Computed values

| Compound | Symmetry | Case | Method | Remark | Result |
|---|---|---|---|---|---|
| FeCr2S4 | C2/m | -2.4% biaxial strain in the (001) plane, other dimensions held | OFR2 | - | density of states within about 0.2 eV of the Fermi level 0.599 states/eV per atom |
| intermetallic ScAuSn | P6_3mc | - | HSEsol | - | density of states within about 0.2 eV of the Fermi level 0.156 states/eV per atom |
| intermetallic VMnFe4 | F-43m | on the lattice of VMoFe4 | DFT-PBEsol | doubtful | density of states within about 0.2 eV of the Fermi level 1.214 states/eV per atom; spin polarisation near the Fermi level -20.57 %; shear modulus (Hill average) 102.1 GPa; Young's modulus (Hill average) 256.7 GPa; elastic constant C11 281.3 GPa; elastic constant C12 122.8 GPa |
| intermetallic TiNbMoCo | Imm2 | - | DFT (LDA) | - | density of states within about 0.2 eV of the Fermi level 1.173 states/eV per atom; mean Fermi velocity 2.802 10⁵ m/s |
| ordered HfGa0.5Al1.5 | R-3m | - | DFT-r2SCAN | - | density of states within about 0.2 eV of the Fermi level 0.301 states/eV per atom |
| Hf3GeO | Cmcm | - | DFT (LDA) | - | density of states within about 0.2 eV of the Fermi level 0.309 states/eV per atom |
| MnP-type PdSn | - | - | DFT-PBEsol | - | density of states within about 0.2 eV of the Fermi level 0.238 states/eV per atom |
| intermetallic ScHfSn | P4/nmm | - | DFT (LDA) | - | density of states within about 0.2 eV of the Fermi level 0.700 states/eV per atom |
| In4AlAs2Bi3 | Imm2 | - | AM05 | - | density of states within about 0.2 eV of the Fermi level 0.064 states/eV per atom |
| WAs (tungsten arsenide) | I4_1md | - | DFT-PBEsol | - | density of states within about 0.2 eV of the Fermi level 0.632 states/eV per atom; mean Fermi velocity 4.094 10⁵ m/s |
| Ca2Cr2O5 (calcium chromium oxide) | P4/mmm | - | OFR2 | not the ground state | density of states within about 0.2 eV of the Fermi level 0.514 states/eV per atom; spin polarisation near the Fermi level 98.32 %; largest spin moment on one atom 2.685 μB |
| LaCoGe | P4/nmm | on the lattice of LaCoSi | DFT (LDA) | - | density of states within about 0.2 eV of the Fermi level 0.751 states/eV per atom; largest spin moment on one atom 0.000 μB |